smithsonite (ZnCO<sub>3</sub>) | DFT-PBEsol | conventional cell volume (hexagonal axes): 280.0 Å³ | number of atoms in the cell: 30 | volume per atom: 9.332 Å³
Co<sub>2</sub>AlSn<sub>2</sub> in P-3m1 | DFT-HSE06 | conventional cell volume (Z = 1): 77.63 Å³
Zr<sub>5</sub>Te<sub>4</sub> in I4/m | r2SCAN+rVV10 | cell volume V (Z = 2): 451.1 Å³
Be<sub>4</sub>SO<sub>7</sub> in F-43m | DFT-PBEsol | volume of the unit cell: 378.0 Å³ | number of formula units Z: 4
V<sub>3</sub>Ag<sub>2</sub> in Fmmm | PET-OMat-S (machine-learned potential) | conventional cell volume (20 atoms): 305.9 Å³
CuB2O4 in I-42d | B3LYP | cell volume V: 756.8 Å³ | number of atoms in the cell: 84
BaSr<sub>3</sub>O<sub>3</sub> in R3m | DFT-HSE06 | conventional cell volume (hexagonal axes): 578.7 Å³ | number of formula units Z: 3 | volume per atom: 27.56 Å³
ZrNi<sub>3</sub>GeSi<sub>3</sub> in Pm | MACE-MPA-0 (machine-learned potential) | unit cell volume: 114.2 Å³ | number of formula units Z: 1
AuCd2InSe4 in I-42m | DFT-r2SCAN | cell volume: 451.4 Å³ | number of formula units Z: 2
Sc<sub>4</sub>Bi<sub>2</sub>PSe in P4/mmm | DFT-PBEsol | volume of the unit cell: 181.4 Å³ | number of formula units Z: 1
CdZn<sub>4</sub>Se<sub>5</sub> in R3m | r2SCAN+D3(BJ) | volume of the conventional unit cell (hexagonal axes): 704.5 Å³ | number of formula units Z: 3
Ta3Mo in Fm-3m | DFT-PBE | cell volume (Z = 4): 281.2 Å³
HfZr5C5 in C2/m | DFT-r2SCAN | unit cell volume (Z = 2): 311.5 Å³
AgGaSiO5 in P1 | DFT-r2SCAN | unit cell volume (Z = 4): 463.7 Å³
Ca<sub>4</sub>ZnO<sub>5</sub> in I4/mmm | rigid-ion Morse (force field) | cell volume V (Z = 2): 258.0 Å³ | volume per atom: 12.90 Å³
La<sub>2</sub>NiGeO<sub>6</sub> in R-3 | PBE+U | volume of the unit cell (hexagonal axes): 361.5 Å³ | number of formula units Z: 3
MgHgZn2S4 in R3m | DFT-PBEsol | unit cell volume (hexagonal axes): 515.6 Å³ | number of formula units Z: 3 | volume per atom: 21.48 Å³
Li<sub>2</sub>MgSiSe<sub>3</sub>S in P1 | DFT-PBEsol | unit cell volume (Z = 1): 180.2 Å³
Mg<sub>2</sub>SiO<sub>4</sub> in Fddd | DFT-r2SCAN | unit cell volume: 768.9 Å³ | number of atoms in the cell: 56 | volume per atom: 13.73 Å³
AgZn<sub>3</sub> in I4/mmm | r2SCAN+SOC | unit-cell volume: 118.1 Å³ | number of formula units Z: 2
RbNa<sub>2</sub>GeF<sub>8</sub> in P2/m | DFT-r2SCAN | unit-cell volume: 181.2 Å³ | number of atoms in the cell: 12
KNaNbOF5 in P4/nmm | SevenNet-l3i5 (machine-learned potential) | conventional cell volume: 319.2 Å³ | number of atoms in the cell: 18
Cu in Fm-3m | MEAM (force field) | cell volume (4 atoms): 47.18 Å³
CsHg<sub>2</sub>AuSi<sub>2</sub>Te<sub>6</sub> in P2/c | r2SCAN+rVV10 | cell volume (24 atoms): 858.7 Å³